DFT (r2SCAN) gives the Ni-Pd-Ga compound NiPd5Ga2 (space group No. 55) an electrons per atom (filled shells, Ni 3d) of 8.7, a band centre from the Fermi level (filled shells, Ni 3d) of -2.02 eV, an electrons per atom (filled shells, Pd 4d) of 9.3, a band centre from the Fermi level (filled shells, Pd 4d) of -3.06 eV, an electrons per atom (filled shells, Ga 4s) of 1.2 and a band centre from the Fermi level (filled shells, Ga 4s) of -6.85 eV.
r²SCAN+U gives U3O8 (space group Cmmm) an electrons per atom (filled shells, U 6d) of 1.5, a band centre from the valence band top (filled shells, U 6d) of -4.05 eV, an electrons per atom (filled shells, U 5f) of 2.4, a band centre from the valence band top (filled shells, U 5f) of -2.09 eV, an electrons per atom (filled shells, O 2p) of 4.5 and a band centre from the valence band top (filled shells, O 2p) of -3.01 eV.
DFT (r2SCAN) gives Sc6PtGa2 (space group Immm) an electrons per atom (filled shells, Ga 4p) of 2.8 and a band centre from the Fermi level (filled shells, Ga 4p) of -1.92 eV.
r²SCAN+rVV10 gives the copper mercury gallium telluride CuHg2GaTe4 (space group No. 121) an electrons per atom (filled shells, Cu 3d) of 9.8, a band centre from the valence band top (filled shells, Cu 3d) of -2.24 eV, an electrons per atom (filled shells, Hg 5d) of 10, a band centre from the valence band top (filled shells, Hg 5d) of -7.32 eV, an electrons per atom (filled shells, Ga 4s) of 1.2 and a band centre from the valence band top (filled shells, Ga 4s) of -7.51 eV.
r²SCAN+rVV10 gives La4PTe2Se (space group No. 10) an electrons per atom (filled shells, La 5d) of 2.1, an electrons per atom (filled shells, La 4f) of 0.2, a band centre from the Fermi level (filled shells, La 4f) of -2.28 eV, an electrons per atom (filled shells, P 3p) of 3.7, a band centre from the Fermi level (filled shells, P 3p) of -2.81 eV and an electrons per atom (filled shells, Te 5s) of 1.6.
DFT (r2SCAN) gives Y4MgAgAl2 (space group R-3m) an electrons per atom (filled shells, Y 4d) of 2.2, a band centre from the Fermi level (filled shells, Y 4d) of -1.74 eV, an electrons per atom (filled shells, Ag 4d) of 9.7, a band centre from the Fermi level (filled shells, Ag 4d) of -5.19 eV, an electrons per atom (filled shells, Al 3p) of 2.7 and a band centre from the Fermi level (filled shells, Al 3p) of -1.79 eV.
DFT (r2SCAN) predicts that ZrAg9 (space group C2/m) has an electrons per atom (filled shells, Zr 4d) of 3.2, a band centre from the Fermi level (filled shells, Zr 4d) of -2.23 eV, an electrons per atom (filled shells, Ag 4d) of 9.8 and a band centre from the Fermi level (filled shells, Ag 4d) of -4.90 eV.
r²SCAN+U+rVV10 predicts that C2H7K2NO13V2 (space group No. 2) has an electrons per atom (filled shells, K 3p) of 6.0, a band centre from the valence band top (filled shells, K 3p) of -12.01 eV, an electrons per atom (filled shells, V 3d) of 2.9, a band centre from the valence band top (filled shells, V 3d) of -3.56 eV, an electrons per atom (filled shells, C 2p) of 2.2 and a band centre from the valence band top (filled shells, C 2p) of -6.47 eV.